formula	symmetry	functional	bulk modulus K [GPa]
PtCo	I41/amd, #141	EAM (force field)	243